Computed values

Na2LiZr3Rh3Sn3 (Imm2) | MACE-MPA-0 (machine-learned potential) | unit cell volume: 425.6 Å³ | number of atoms in the cell: 24 | volume per atom: 17.73 Å³
SrCaHf₂O₆ (P4/mmm, No. 123) | GGA-PBE | cell volume: 139.8 Å³ | number of formula units Z: 1 | volume per atom: 13.98 Å³
Nb5Sb4 (I4/m) | r²SCAN | volume of the conventional unit cell: 386.3 Å³ | number of formula units Z: 2 | volume per atom: 21.46 Å³
antifluorite Na₂Se | MACE-MPA-0 (machine-learned potential) | unit cell volume (12 atoms): 320.5 Å³
Fr2ZnF5 (P4/mmm) | HSE | volume of the unit cell (8 atoms): 185.7 Å³
Mg₂CuCd (Fm3̄m, No. 225) | SCAN | unit-cell volume (16 atoms): 278.7 Å³
ZnGeO3 (Amm2) | LDA | unit-cell volume (Z = 2): 138.2 Å³ | volume per atom: 13.82 Å³
GeSiON2 (Cm) | r²SCAN | cell volume V (Z = 4): 254.4 Å³
ordered Mg₀.₈Zn₀.₂In (P4/mmm, No. 123) | PET-MAD-S 1.6 (machine-learned potential) | conventional cell volume (10 atoms): 219.5 Å³
Cd4SeO3 (P-43m) | r²SCAN | conventional cell volume (8 atoms): 152.0 Å³
CdPb₇Te₈ (R3m, No. 160) | r²SCAN | unit-cell volume (hexagonal axes): 2141 Å³ | number of formula units Z: 3 | volume per atom: 44.60 Å³
K₃Pr₂YS₆ (C2/m, No. 12) | r2SCAN+rVV10 | unit-cell volume: 651.1 Å³ | number of atoms in the cell: 24
Cd₄S₃Te (Cmmm, No. 65) | GGA-PBEsol | conventional cell volume: 345.9 Å³ | number of formula units Z: 2
MgW (Cmmm, No. 65) | GGA-PBEsol | unit cell volume (Z = 2): 66.49 Å³
layered LiCoO₂ | MACE-MPA-0 (machine-learned potential) | volume of the conventional unit cell (hexagonal axes, 12 atoms): 102.0 Å³
GaAlAsSb (R3m, No. 160) | PW91 | unit cell volume (hexagonal axes): 319.6 Å³ | number of formula units Z: 3